Calculated properties

CoPd2Ag in R-3m; r2SCAN meta-GGA; Co 3d electron count per atom (filled states) 7.6; normalized first moment of the occupied Co 3d projected density of states about E_F -2.86 eV; Pd 4d electron count per atom (filled states) 9.4; normalized first moment of the occupied Pd 4d projected density of states about E_F -2.86 eV; Ag 4d electron count per atom (filled states) 9.9; normalized first moment of the occupied Ag 4d projected density of states about E_F -4.76 eV
Mg2PH in R-3m; r2SCAN meta-GGA; P 3p electron count per atom (filled states) 5.1; normalized first moment of the occupied P 3p projected density of states about the VBM -1.66 eV; H 1s electron count per atom (filled states) 1.7; normalized first moment of the occupied H 1s projected density of states about the VBM -3.26 eV
La5CuAg4 in No. 123; r2SCAN meta-GGA; Ag 4d electron count per atom (filled states) 9.7; normalized first moment of the occupied Ag 4d projected density of states about E_F -5.06 eV
Mg3RhIn3 in No. 194; r2SCAN meta-GGA; Rh 4d electron count per atom (filled states) 8.8; normalized first moment of the occupied Rh 4d projected density of states about E_F -2.47 eV; In 5s electron count per atom (filled states) 1.3; normalized first moment of the occupied In 5s projected density of states about E_F -5.49 eV; In 5p electron count per atom (filled states) 2.4; normalized first moment of the occupied In 5p projected density of states about E_F -3.03 eV